{"compound": "Ca6MnO8", "space_group": "Fm-3m", "method": "r2SCAN+U", "shear modulus [GPa]": 76.6, "Young's modulus [GPa]": 188, "Poisson ratio": 0.23, "density [g/cm³]": 3.41, "hydrostatic bulk modulus [GPa]": 116, "universal anisotropy index": 0.03}
{"compound": "Ba4Ta2WO12", "space_group": "R3m", "method": "HSE06 hybrid DFT", "electronic permittivity": 4.21, "refractive index": 2.05, "birefringence": 0.104, "reflectance below the gap": 0.119, "electronic polarisability [Å³ per formula unit]": 33.5}
{"compound": "antiperovskite CInY3", "method": "r2SCAN meta-GGA", "mean on site force constant (Y) [N/m]": 117, "mean on site force constant (In) [N/m]": 61, "mean on site force constant (C) [N/m]": 133}
{"compound": "AgAu5Sb", "space_group": "P4/mmm", "system": "(100) biaxial strain, ε∥ = -4.5%, ε⊥ = 0", "method": "rSCAN", "density of states within about 0.2 eV of the Fermi level [states/eV per atom]": 0.365}
{"compound": "CrSe3Tl3", "space_group": "P21/m", "method": "HSE06 hybrid DFT", "calculated band gap [eV]": 0.3}
{"compound": "Ba3Nb2O9Ti", "space_group": "P-3m1", "method": "PBEsol+DMFT", "largest lasting moment of a d shell in the paramagnet [μB]": 0.194, "largest instantaneous moment of a d shell [μB]": 1.458}
{"compound": "Br8Cs3PbTl3", "space_group": "R-3m", "method": "r2SCAN+rVV10", "distance to the next valence band [eV]": 0.01}
{"compound": "Sc3VRu4", "space_group": "R-3m", "system": "+0.75% biaxial strain in the (0001) plane", "method": "r2SCAN meta-GGA", "calculated band gap [eV]": 0.0}